DFT results

| Formula | Space group | Method | Result |
|---|---|---|---|
| CsNO₃ | R3m | the Bethe-Salpeter equation (on r²SCAN's bands) | binding energy of the lowest singlet exciton by the Bethe-Salpeter equation 4.094 eV; height of the first bright exciton above the lowest singlet 2879 meV; separation of the lowest singlet from the first that isn't dark 2879 meV; height of the lowest singlet exciton above the lowest triplet 420.7 meV |
| α-Mg₂C₃ | - | the Bethe-Salpeter equation (on r²SCAN's bands) | binding energy of the lowest singlet exciton by the Bethe-Salpeter equation 0.638 eV; height of the lowest singlet exciton above the lowest triplet 220.8 meV; best-polarised oscillator strength of the first bright exciton 13.4 per nm³; total oscillator strength of the first bright exciton 4.48 per nm³; separation of the lowest singlet from the first that isn't dark 11 meV; height of the first bright exciton above the lowest singlet 280 meV |